According to r2SCAN+rVV10 with HSE06 band edges, the Cd_{Zn} defect in tetragonal MgCdZn₂Se₄ [#121] (in the growth that favours it most) has a formation energy with Fermi level in mid gap of -0.01 eV.
According to r²SCAN, triclinic Mg₂Ag₂Ga₂Se₃S₃ [#1] has an electron effective mass of 0.19 electron masses.
According to r2SCANh, Li4TeO5 [P-1] (remark: without LO-TO splitting) has a highest zone-center phonon of 764 cm⁻¹.
At the r²SCAN level, triclinic Ta₄Nb₇ [#2] shows an electrons per atom (filled shells, Ta 5d) of 3.9, a band centre from the Fermi level (filled shells, Ta 5d) of -1.69 eV, an electrons per atom (filled shells, Nb 4d) of 4.3 and a band centre from the Fermi level (filled shells, Nb 4d) of -1.66 eV.
According to r²SCAN, tetragonal Ca₂Zn₄AlSi₃ [#115] has an absorption of a small sphere in water (400 to 700 nm) of 9.0 μm²/μm³ and an absorption of a small sphere in water (700 to 1350 nm) of 6.9 μm²/μm³.
At the r2SCAN + SOC level, cubic TiMnPtAl [#216] shows a valence split off energy of 0.077 eV, a valence spin splitting of 20 meV, a conduction spin splitting of 0.00 meV and a conduction spin splitting coefficient α of 0.09 eV Å.
According to r²SCAN, Sc2HfZr3N6 [C2/m] has an elastic constant (C11) of 479 GPa, an elastic constant (C12) of 125 GPa, an elastic constant (C13) of 145 GPa, an elastic constant (C22) of 479 GPa, an elastic constant (C23) of 145 GPa and an elastic constant (C33) of 460 GPa.
At the B1WC level, rhombohedral AsAt₃ [#148] (at 3 GPa) shows a computed band gap of 2.0 eV.